formula & space group & method & result \\
\hline
Cr₂MnC & Pnma, #62 & r2SCAN meta-GGA & unit cell volume 157.9 Å³; number of formula units Z 4 \\
AgCuAl2 & P4mm & GGA-PBEsol & unit cell volume (Z = 1) 59.43 Å³ \\
AlB2-type MgB₂ & P6/mmm, #191 & GGA-PBEsol & unit cell volume 28.45 Å³; number of atoms in the cell 3 \\
MgAlInS₄ & P222, #16 & GGA-PBEsol & unit cell volume 161.4 Å³; number of formula units Z 1 \\
WMoSi₂ & P6̄m2, #187 & GGA-PBEsol & unit cell volume 58.37 Å³; number of formula units Z 1 \\
GaInPAs & P2221 & MACE-MPA-0 (machine-learned potential) & unit cell volume 201.1 Å³; number of formula units Z 2 \\
Ti₂Co₆B & Fm3̄m, #225 & GGA-PBEsol & unit cell volume (Z = 4) 378.4 Å³ \\
YZn₂Al₂ & I4/mmm, #139 & r2SCAN meta-GGA & unit cell volume 181.4 Å³; number of atoms in the cell 10 \\
CuCNS & P6₃mc, #186 & MACE-MPA-0 (machine-learned potential) & unit cell volume 143.5 Å³; number of formula units Z 2; volume per atom 17.94 Å³ \\
cattierite (CoS₂) & - & r2SCAN meta-GGA & unit cell volume (12 atoms) 169.0 Å³ \\
BaLi₄Sb₂ & R3̄m, #166 & r2SCAN meta-GGA & unit cell volume (hexagonal axes, Z = 3) 521.4 Å³; volume per atom 24.83 Å³ \\
pseudobrookite-type MgTi₂O₅ & - & PET-MAD-S 1.6+D3(BJ) (machine-learned potential) & unit cell volume (Z = 4) 360.7 Å³ \\